Simulation summary

| Compound | Symmetry | Method | Result |
|---|---|---|---|
| Rb2OsBr6 | I4/mmm | r2SCAN+rVV10 | cell volume 554.6 Å³; number of formula units Z 2 |
| ScOF | Pmmn | HSE06+D3 | cell volume 68.94 Å³; number of formula units Z 2; volume per atom 11.49 Å³ |
| thiospinel CuV2S4 | - | r2SCAN | cell volume 957.6 Å³; number of atoms in the cell 56; volume per atom 17.10 Å³ |
| NaPbMnH6 | F-43m | WC | cell volume 375.3 Å³; number of formula units Z 4 |